Q: What does r2SCAN+U give for Na12Co4O25C8Cl3 (#2)?
A: The modulus of elasticity in shear is 24 GPa and the tensile modulus is 62 GPa.

Task: estimate the HSE06 result for Al2SbP (#122).
Answer: clamped-ion dielectric permittivity ε(∞) 8.88, index of refraction 2.98, Δn 0.003, sub-bandgap reflectance 0.248 and electronic polarizability 16.9 Å³ per formula unit

Task: estimate the r2SCAN+rVV10 result for C2H6N4O4PRb(010) surface (#43) (outermost layer H (out of NH), subsurface NH (out of NH2), CO, O, H (out of NH2), NH, RbP, N (out of NH) and NH2, from the bulk band edges).
Answer: surface electron affinity (EA) -0.03 eV

Task: estimate the r²SCAN result for pyrite-type osmium disulfide (#205).
Answer: conduction-band density-of-states effective mass 0.26 m₀, effective density of states in the conduction band at 300 K 3.3e+18 cm⁻³, CB1–CB2 separation 1.93 eV, effective mass of a hole (m*_h) 0.94 m₀, m_dh* 3.1 m₀ and effective density of states for holes at T = 300 K 1.4e+20 cm⁻³

Task: estimate the r²SCAN result for Ag7Ca2 (#63).
Answer: bulk modulus K 71 GPa

Task: estimate the r2SCAN+rVV10 result for C12H12NO2P (#4).
Answer: energy spacing of the two uppermost valence bands 0.00 eV

Task: estimate the HSE12s result for CuAu3 (#59).
Answer: average DOS within approximately ±0.4 eV of the Fermi level 0.231 states/eV per atom

Q: What does r2SCAN+rVV10 give for C13H14Cl2N2Zn (P21/m)?
A: The modulus of elasticity in shear is 3.3 GPa, the tensile modulus is 9.2 GPa, the Poisson coefficient is 0.38, the crystallographic density D_x is 1.68 g/cm^3, the bulk modulus under hydrostatic loading is 11.9 GPa and the A_U is 3.2.